Computed values

Crystal; Space group; Method; Remark; Result
MnFePt; Imm2; DFT-PBEsol; not the ground state; "unit cell volume 78.18 Å³; number of atoms in the cell 6"
SnO; Pmn21; PBE+D3(BJ); -; "unit cell volume 74.89 Å³; number of formula units Z 2"
LiF (lithium fluoride); P63/mmc; mBEEF; -; "volume of the conventional unit cell 36.80 Å³; number of formula units Z 2"
V2Zr3S2Se8; P3m1; PBE+D3(BJ); -; "cell volume 322.4 Å³; number of atoms in the cell 15"
InNi2; Fd-3m; BEEF-vdW; -; unit cell volume (24 atoms) 345.2 Å³
MoRuPdO6; P312; DFT (r2SCAN); -; "cell volume V 97.11 Å³; number of atoms in the cell 9"
AgCuAu2Na12O8; Amm2; MACE-MPA-0 (machine-learned potential); -; "volume of the unit cell 876.8 Å³; number of formula units Z 2"
HBr; I4mm; MACE-MPA-0+D3(BJ) (machine-learned potential); -; cell volume V (4 atoms) 101.5 Å³